DFT results

Task: estimate the r²SCAN+rVV10 shifted to the HSE06 gap result for CuHgPaTe3 (space group P21/m, monoclinic).
Answer: calculated absorption onset energy minus bandgap 0.07 eV, direct absorption coefficient at 589 nm 24 per μm and ideal solar cell efficiency for a 0.5 μm thick absorber with direct absorption only 27.6 %

Q: What does r²SCAN+rVV10 shifted to the HSE06 gap give for RbNpI2Br6 (space group P-1, triclinic)?
A: The calculated absorption onset energy minus bandgap is 0.00 eV, the lowest photon energy with direct absorption coefficient α_dir ≥ 10 μm⁻¹ is 2.13 eV, the direct absorption coefficient at 589 nm is 9.2 per μm and the ideal solar cell efficiency for a 0.5 μm thick absorber with direct absorption only is 32.9 %.

Q: What does r²SCAN+rVV10 shifted to the HSE06 gap give for Rb4P3 (space group Cmcm, orthorhombic)?
A: The calculated absorption onset energy minus bandgap is 0.17 eV and the lowest photon energy with direct absorption coefficient α_dir ≥ 10 μm⁻¹ is 1.01 eV.

Task: estimate the r²SCAN+rVV10 shifted to the HSE06 gap result for RbMg2Cd2Sb3 (space group Pmmm, orthorhombic).
Answer: calculated absorption onset energy minus bandgap 0.21 eV, lowest photon energy with direct absorption coefficient α_dir ≥ 10 μm⁻¹ 2.06 eV, direct absorption coefficient at 589 nm 12 per μm and ideal solar cell efficiency for a 0.5 μm thick absorber with direct absorption only 21.2 %

Task: estimate the r²SCAN+rVV10 shifted to the HSE06 gap result for La10Se19 (space group P42/n).
Answer: calculated absorption onset energy minus bandgap 0.79 eV, lowest photon energy with direct absorption coefficient α_dir ≥ 10 μm⁻¹ 1.92 eV and ideal solar cell efficiency for a 0.5 μm thick absorber with direct absorption only 14.8 %

Task: estimate the r²SCAN shifted to the HSE06 gap result for Cd2PtO4 (space group Pbam, orthorhombic).
Answer: calculated absorption onset energy minus bandgap 1.24 eV, lowest photon energy with direct absorption coefficient α_dir ≥ 10 μm⁻¹ 3.65 eV, direct absorption coefficient at 589 nm 0.00 per μm and ideal solar cell efficiency for a 0.5 μm thick absorber with direct absorption only 2.9 %

Task: estimate the r²SCAN+rVV10 shifted to the HSE06 gap result for C12H10Cl3N2Sb (space group P-1).
Answer: calculated absorption onset energy minus bandgap 0.07 eV, lowest photon energy with direct absorption coefficient α_dir ≥ 10 μm⁻¹ 3.24 eV, direct absorption coefficient at 589 nm 0.00 per μm and ideal solar cell efficiency for a 0.5 μm thick absorber with direct absorption only 7.4 %

Q: What does r²SCAN+rVV10 shifted to the HSE06 gap give for C32H26N2O12 (space group P-1, triclinic)?
A: The calculated absorption onset energy minus bandgap is 0.00 eV, the lowest photon energy with direct absorption coefficient α_dir ≥ 10 μm⁻¹ is 1.65 eV, the direct absorption coefficient at 589 nm is 0.00 per μm and the ideal solar cell efficiency for a 0.5 μm thick absorber with direct absorption only is 11.1 %.

Task: estimate the r²SCAN shifted to the HSE06 gap+SOC result for caesium tin iodide (CsSnI3) (space group Pnma, orthorhombic).
Answer: calculated absorption onset energy minus bandgap 0.00 eV, lowest photon energy with direct absorption coefficient α_dir ≥ 10 μm⁻¹ 1.76 eV, direct absorption coefficient at 589 nm 14 per μm and ideal solar cell efficiency for a 0.5 μm thick absorber with direct absorption only 20.9 %

Q: What does r²SCAN+rVV10 shifted to the HSE06 gap give for C20H10Cl2N2O2 (space group P-1)?
A: The calculated absorption onset energy minus bandgap is 0.04 eV and the lowest photon energy with direct absorption coefficient α_dir ≥ 10 μm⁻¹ is 2.28 eV.

Q: What does r²SCAN+rVV10 shifted to the HSE06 gap give for C16H6S6 (space group C2/c, monoclinic)?
A: The calculated absorption onset energy minus bandgap is 0.25 eV, the lowest photon energy with direct absorption coefficient α_dir ≥ 10 μm⁻¹ is 2.35 eV, the direct absorption coefficient at 589 nm is 0.00 per μm and the ideal solar cell efficiency for a 0.5 μm thick absorber with direct absorption only is 13.1 %.

Task: estimate the r²SCAN shifted to the HSE06 gap result for Tl2PbMgO6 (space group R3, rhombohedral).
Answer: calculated absorption onset energy minus bandgap 0.45 eV, lowest photon energy with direct absorption coefficient α_dir ≥ 10 μm⁻¹ 2.49 eV, direct absorption coefficient at 589 nm 5.4 per μm and ideal solar cell efficiency for a 0.5 μm thick absorber with direct absorption only 21.9 %

Q: What does r²SCAN shifted to the HSE06 gap give for MgCrN2 (space group P63/mmc, hexagonal)?
A: The calculated absorption onset energy minus bandgap is 0.31 eV, the lowest photon energy with direct absorption coefficient α_dir ≥ 10 μm⁻¹ is 1.76 eV and the ideal solar cell efficiency for a 0.5 μm thick absorber with direct absorption only is 22.9 %.

Task: estimate the r²SCAN+rVV10 shifted to the HSE06 gap result for C30H36Br2N2O4 (space group P-1, triclinic).
Answer: calculated absorption onset energy minus bandgap 0.02 eV, direct absorption coefficient at 589 nm 0.00 per μm and ideal solar cell efficiency for a 0.5 μm thick absorber with direct absorption only 10.8 %

Task: estimate the r²SCAN+rVV10 shifted to the HSE06 gap result for K2Au2NpSe4 (space group C2/m, monoclinic).
Answer: calculated absorption onset energy minus bandgap 0.18 eV, lowest photon energy with direct absorption coefficient α_dir ≥ 10 μm⁻¹ 2.17 eV, direct absorption coefficient at 589 nm 7.4 per μm and ideal solar cell efficiency for a 0.5 μm thick absorber with direct absorption only 26.2 %

Task: estimate the r²SCAN+rVV10 shifted to the HSE06 gap result for MgCdSn2As4 (space group I-4, tetragonal).
Answer: calculated absorption onset energy minus bandgap 0.10 eV, lowest photon energy with direct absorption coefficient α_dir ≥ 10 μm⁻¹ 2.04 eV, direct absorption coefficient at 589 nm 12 per μm and ideal solar cell efficiency for a 0.5 μm thick absorber with direct absorption only 25.2 %

Task: estimate the r²SCAN shifted to the HSE06 gap+SOC result for LaMg3Bi3 (space group P63/m, hexagonal).
Answer: calculated absorption onset energy minus bandgap 0.31 eV, lowest photon energy with direct absorption coefficient α_dir ≥ 10 μm⁻¹ 1.43 eV, direct absorption coefficient at 589 nm 33 per μm and ideal solar cell efficiency for a 0.5 μm thick absorber with direct absorption only 7.8 %

Task: estimate the r²SCAN shifted to the HSE06 gap result for NdHo3S6 (space group P21/m, monoclinic) (remark: 4f levels left out).
Answer: calculated absorption onset energy minus bandgap 0.67 eV, lowest photon energy with direct absorption coefficient α_dir ≥ 10 μm⁻¹ 3.81 eV, direct absorption coefficient at 589 nm 0.045 per μm and ideal solar cell efficiency for a 0.5 μm thick absorber with direct absorption only 10.0 %

Q: What does r²SCAN shifted to the HSE06 gap give for Cs3KCd2Pb2 (space group Pm, monoclinic)?
A: The calculated absorption onset energy minus bandgap is 0.10 eV, the lowest photon energy with direct absorption coefficient α_dir ≥ 10 μm⁻¹ is 1.41 eV, the direct absorption coefficient at 589 nm is 60 per μm and the ideal solar cell efficiency for a 0.5 μm thick absorber with direct absorption only is 16.6 %.

Q: What does r²SCAN+rVV10 shifted to the HSE06 gap give for In2GeS (space group I-42d, tetragonal)?
A: The calculated absorption onset energy minus bandgap is 0.10 eV, the lowest photon energy with direct absorption coefficient α_dir ≥ 10 μm⁻¹ is 1.93 eV, the direct absorption coefficient at 589 nm is 15 per μm and the ideal solar cell efficiency for a 0.5 μm thick absorber with direct absorption only is 21.1 %.

Q: What does r²SCAN shifted to the HSE06 gap give for Ag2(HF)2(HF2)F2 (space group C2/c, monoclinic)?
A: The calculated absorption onset energy minus bandgap is 0.00 eV, the lowest photon energy with direct absorption coefficient α_dir ≥ 10 μm⁻¹ is 0.84 eV, the direct absorption coefficient at 589 nm is 1.3 per μm and the ideal solar cell efficiency for a 0.5 μm thick absorber with direct absorption only is 20.4 %.

Q: What does r²SCAN+rVV10 shifted to the HSE06 gap give for Ba2As (space group Cmc21)?
A: The calculated absorption onset energy minus bandgap is 0.20 eV, the lowest photon energy with direct absorption coefficient α_dir ≥ 10 μm⁻¹ is 1.07 eV, the direct absorption coefficient at 589 nm is 23 per μm and the ideal solar cell efficiency for a 0.5 μm thick absorber with direct absorption only is 9.5 %.

Task: estimate the r²SCAN+rVV10 shifted to the HSE06 gap result for HgIn4I2Br2 (space group C2/m, monoclinic).
Answer: calculated absorption onset energy minus bandgap 0.84 eV, lowest photon energy with direct absorption coefficient α_dir ≥ 10 μm⁻¹ 1.54 eV, direct absorption coefficient at 589 nm 32 per μm and ideal solar cell efficiency for a 0.5 μm thick absorber with direct absorption only 0.5 %

Q: What does r²SCAN shifted to the HSE06 gap give for BaMgF6 (space group C2/m)?
A: The calculated absorption onset energy minus bandgap is 0.08 eV, the lowest photon energy with direct absorption coefficient α_dir ≥ 10 μm⁻¹ is 3.24 eV, the direct absorption coefficient at 589 nm is 0.00 per μm and the ideal solar cell efficiency for a 0.5 μm thick absorber with direct absorption only is 3.0 %.

Q: What does r²SCAN+rVV10 shifted to the HSE06 gap give for NdH2Br (space group R-3m, rhombohedral) (remark: 4f levels left out)?
A: The calculated absorption onset energy minus bandgap is 0.21 eV, the lowest photon energy with direct absorption coefficient α_dir ≥ 10 μm⁻¹ is 2.71 eV, the direct absorption coefficient at 589 nm is 0.00 per μm and the ideal solar cell efficiency for a 0.5 μm thick absorber with direct absorption only is 7.9 %.

Q: What does r²SCAN+rVV10 shifted to the HSE06 gap give for Tl3PrY2Te6 (space group C2/m, monoclinic) (remark: 4f levels left out)?
A: The calculated absorption onset energy minus bandgap is 1.28 eV, the lowest photon energy with direct absorption coefficient α_dir ≥ 10 μm⁻¹ is 2.77 eV, the direct absorption coefficient at 589 nm is 0.12 per μm and the ideal solar cell efficiency for a 0.5 μm thick absorber with direct absorption only is 6.2 %.

Task: estimate the r²SCAN+rVV10 shifted to the HSE06 gap result for cadmium(II) telluride (CdTe) (space group R-3m, rhombohedral).
Answer: calculated absorption onset energy minus bandgap 0.58 eV, lowest photon energy with direct absorption coefficient α_dir ≥ 10 μm⁻¹ 2.50 eV, direct absorption coefficient at 589 nm 0.36 per μm and ideal solar cell efficiency for a 0.5 μm thick absorber with direct absorption only 13.7 %

Task: estimate the r²SCAN+rVV10 shifted to the HSE06 gap result for YAlSe3 (space group Ama2).
Answer: calculated absorption onset energy minus bandgap 0.23 eV, lowest photon energy with direct absorption coefficient α_dir ≥ 10 μm⁻¹ 3.45 eV, direct absorption coefficient at 589 nm 0.00 per μm and ideal solar cell efficiency for a 0.5 μm thick absorber with direct absorption only 5.2 %

Task: estimate the r²SCAN+rVV10 shifted to the HSE06 gap result for beryllium telluride (BeTe) (space group R-3m, rhombohedral).
Answer: calculated absorption onset energy minus bandgap 1.37 eV, lowest photon energy with direct absorption coefficient α_dir ≥ 10 μm⁻¹ 4.33 eV, direct absorption coefficient at 589 nm 0.00 per μm and ideal solar cell efficiency for a 0.5 μm thick absorber with direct absorption only 0.2 %

Q: What does r²SCAN+rVV10 shifted to the HSE06 gap give for W3Te4Se2 (space group P-6m2, hexagonal)?
A: The calculated absorption onset energy minus bandgap is 0.75 eV, the lowest photon energy with direct absorption coefficient α_dir ≥ 10 μm⁻¹ is 1.79 eV, the direct absorption coefficient at 589 nm is 21 per μm and the ideal solar cell efficiency for a 0.5 μm thick absorber with direct absorption only is 12.4 %.

Task: estimate the r²SCAN+U shifted to the HSE06 gap result for Li3NiFe3O8 (space group R-3m, rhombohedral).
Answer: calculated absorption onset energy minus bandgap 0.69 eV, lowest photon energy with direct absorption coefficient α_dir ≥ 10 μm⁻¹ 3.39 eV, direct absorption coefficient at 589 nm 0.00 per μm and ideal solar cell efficiency for a 0.5 μm thick absorber with direct absorption only 6.5 %

Task: estimate the r²SCAN shifted to the HSE06 gap+SOC result for KBiSe2 (space group R-3m, rhombohedral).
Answer: calculated absorption onset energy minus bandgap 0.34 eV, lowest photon energy with direct absorption coefficient α_dir ≥ 10 μm⁻¹ 1.82 eV, direct absorption coefficient at 589 nm 20 per μm and ideal solar cell efficiency for a 0.5 μm thick absorber with direct absorption only 22.7 %